Computed values

monolayer molybdenum disulfide with an a-Al2O3 overlayer by r2SCAN with hybrid band edges (remark: a learned potential made the glass; this method failed its lab check) -> conduction band offset ΔEc (positive if lower in MoS2) 2.238 eV, valence band offset ΔEv (positive if lower in Al2O3) 2.924 eV
I4/mcm Ni2B(101) on Pnma Ca3AsN(100) by r2SCAN+rVV10 with HSE06 band edges (remark: this method failed a lab check: a barrier's change between two metals on one substrate) -> n-type SBH 1.24 eV, p-type SBH 0.39 eV